DFT results

compound  space group  method  result
monoclinic Zr$_2$NbC$_2$  C2/c  DFT-PBEsol  unit-cell volume (Z = 4) 290.4 Å³
CrB-type SrSi  -  PET-OMat-S (machine-learned potential)  unit-cell volume 222.9 Å³; number of formula units Z 4